First-principles data

| crystal | symmetry | system | functional | result |
|---|---|---|---|---|
| ScIn2N3 | P-3m1, no. 164 | - | r²SCAN | mean atomic volume 12 Å^3/atom |
| Nb3W5 | Im-3m, no. 229 | H(i)[0] center, 32-atom cell, Nb-rich | PET-OMAD-S (machine-learned potential) | formation energy 0.1 eV |
| CrAlH6 | R-3, no. 148 | - | HSE06+BSE | binding energy of the first direct exciton 1.443 eV |
| BaSrAl4 | Imm2, no. 44 | - | r²SCAN | shear modulus μ 35.0 GPa; modulus of elasticity in tension 82.2 GPa; Poisson's ratio ν 0.18; ρ_calc 3.51 g/cc; bulk modulus under hydrostatic loading 41.7 GPa; universal anisotropy index A^U 0.38 |